Simulation summary

TiAl2Si (space group I-4m2) was studied in TPSS, where its volume of the unit cell (8 atoms) equals 116.8 Å³ and its volume per atom equals 14.60 Å³.

Fe2PtPd (space group P4/mmm) was studied in MACE-MPA-0 (machine-learned potential), where its cell volume V equals 56.26 Å³ and its number of formula units Z equals 1.

fluorite-type PbO2 was studied in MACE-MPA-0 (machine-learned potential), where its conventional cell volume (Z = 4) equals 154.1 Å³.

TaCrAlC (space group P63mc) was studied in DFT-r2SCAN, where its unit cell volume equals 101.5 Å³ and its number of formula units Z equals 2.

SrBi2O6 (space group P-31m) was studied in HSEsol, where its volume of the conventional unit cell (Z = 1) equals 139.5 Å³ and its volume per atom equals 15.50 Å³.

Au2S (space group Pn-3m) was studied in DFT-r2SCAN, where its unit-cell volume equals 147.1 Å³ and its number of atoms in the cell equals 6.

Within MACE-MPA-0 (machine-learned potential), Ba3ZrHf2O9 (space group P-3m1) is found to have a volume of the unit cell of 225.8 Å³ and a number of formula units Z of 1.

Within DFT-r2SCAN, Hf3Ti4Fe16Cu (space group P-43m) is found to have a unit cell volume of 325.7 Å³ and a number of atoms in the cell of 24.

TaWS2Se2 (space group P3m1) was studied in PBE+D3(BJ), where its unit cell volume equals 115.8 Å³ and its number of atoms in the cell equals 6.

AgC6 (space group P6/mmm) was studied in GFN1-xTB (tight binding), where its unit cell volume (7 atoms) equals 93.22 Å³ and its volume per atom equals 13.32 Å³.

Within HSE06+D3, In2Te5 (space group Cmc21) is found to have a unit-cell volume of 996.9 Å³ and a number of formula units Z of 4.

CaNi3 (space group R-3m) was studied in DFT-r2SCAN, where its unit cell volume (hexagonal axes) equals 510.1 Å³ and its number of formula units Z equals 9.

Within DFT-PBEsol, Cs3KRb2O6 (space group Imm2) is found to have a cell volume of 558.9 Å³ and a number of formula units Z of 2.

Hf2WMoN4 (space group C2/m) was studied in DFT-r2SCAN, where its unit cell volume equals 174.0 Å³, its number of atoms in the cell equals 16 and its volume per atom equals 10.87 Å³.

GaHfNI (space group Cmcm) was studied in r2SCAN+rVV10, where its unit cell volume (32 atoms) equals 760.3 Å³.

Ni2RhAl3 (space group P3m1) was studied in AM05, where its cell volume (Z = 1) equals 78.02 Å³.

rock salt NaCl was studied in PET-MAD-S 1.6 (machine-learned potential), where its unit cell volume equals 175.8 Å³ and its number of atoms in the cell equals 8.

Th3N4 (space group R-3m) was studied in optB86b-vdW, where its volume of the unit cell (hexagonal axes, Z = 3) equals 352.8 Å³.

Within MACE-MPA-0 (machine-learned potential), Sn3Ge12C (space group P3m1) is found to have a conventional cell volume of 387.7 Å³, a number of formula units Z of 1 and a volume per atom of 24.23 Å³.

VPtTe4 (space group P2/m) was studied in rVV10, where its conventional cell volume (6 atoms) equals 163.3 Å³.

HfSiO4 (space group Ima2) was studied in DFT (LDA), where its volume of the conventional unit cell equals 589.4 Å³ and its number of formula units Z equals 4.

Within DFT-r2SCAN, KCo20As6 (space group P-3m1) is found to have a unit cell volume (27 atoms) of 361.8 Å³.

BaEu4Li (space group P4/mmm) was studied in DFT-r2SCAN, where its conventional cell volume equals 258.2 Å³ and its number of atoms in the cell equals 6.

Rb6Ta5V5O28 (space group Cm) was studied in DFT-r2SCAN, where its volume of the conventional unit cell equals 1243 Å³ and its number of formula units Z equals 2.